{"compound": "Ba2CuMoO6", "space_group": "I4/mmm", "method": "HSE06", "cell volume V [Å³]": 266.2, "number of formula units Z": 2}
{"compound": "Ba3Zr3In2C2", "space_group": "P-4m2, tetragonal", "method": "r2SCAN", "unit cell volume (Z = 1) [Å³]": 259.9}
{"compound": "Sr3FeRuO8", "space_group": "R3m", "method": "PET-OMat-S (machine-learned potential)", "unit cell volume (hexagonal axes) [Å³]": 588.4, "number of atoms in the cell": 39}
{"compound": "CrSb2 (chromium diantimonide)", "space_group": "Fdd2, orthorhombic", "method": "PBE", "unit-cell volume [Å³]": 553.1, "number of formula units Z": 8, "volume per atom [Å³]": 23.05}
{"compound": "V2CoIn", "space_group": "Immm, orthorhombic", "method": "PET-OMat-S (machine-learned potential)", "unit-cell volume [Å³]": 114.3, "number of formula units Z": 2}
{"compound": "Cu3SF", "space_group": "P213", "method": "r2SCAN+rVV10", "volume of the unit cell [Å³]": 279.4, "number of formula units Z": 4, "volume per atom [Å³]": 13.97}
{"compound": "Ag5Au3", "space_group": "Amm2", "method": "PBEsol", "cell volume [Å³]": 268.0, "number of atoms in the cell": 16}
{"compound": "Cd3S2Se", "space_group": "P3m1", "method": "MACE-MPA-0 (machine-learned potential)", "unit cell volume [Å³]": 330.8, "number of atoms in the cell": 12}
{"compound": "SrIn2Si2O8", "space_group": "P21/c, monoclinic", "method": "r2SCAN", "unit cell volume [Å³]": 783.1, "number of formula units Z": 4, "volume per atom [Å³]": 15.06}
{"compound": "OsPt5", "space_group": "Cmmm", "method": "PET-OMat-S (machine-learned potential)", "cell volume [Å³]": 184.5, "number of atoms in the cell": 12}
{"compound": "Gd3Ni8Sn4", "space_group": "P63mc, hexagonal", "method": "r2SCAN", "unit cell volume (Z = 2) [Å³]": 506.7}
{"compound": "Ti4SiC2As", "space_group": "P-6m2, hexagonal", "method": "SevenNet-l3i5 (machine-learned potential)", "volume of the unit cell (Z = 1) [Å³]": 105.1}